Calculated properties

| formula | symmetry | method | harmonic mean of the directional hole effective masses [mₑ] |
|---|---|---|---|
| Cs2HgPbSe4 | I-4 | DFT-PBEsol | 0.458 |